## CaCu3Ga2O12Ta2 (space group Pn-3)
r2SCAN+U results
highest Ta NQR frequency: 72.1 MHz
principal component of the electric field gradient at the oxygen site: -4.38 ×10²¹ V/m²
asymmetry parameter of the electric field gradient at O: 0.57
magnitude of the O quadrupole coupling constant: 2.71 MHz
highest O NQR frequency: 0.770 MHz

## Ge2LiPtY (space group I-4m2)
r2SCAN meta-GGA results
highest Ge NQR frequency: 3.06 MHz

## O4PbTl2 (space group Fd-3m)
r2SCAN meta-GGA results
highest O NQR frequency: 0.162 MHz